First-principles data

Q: What does r²SCAN give for tetragonal LuBi2O4I (space group No. 123)?
A: The shear modulus is 42.9 GPa, the Young's modulus is 108 GPa, the ν is 0.26, the ρ_calc is 8.95 g/cc, the incompressibility K is 68.3 GPa and the elastic anisotropy (universal index) is 1.3.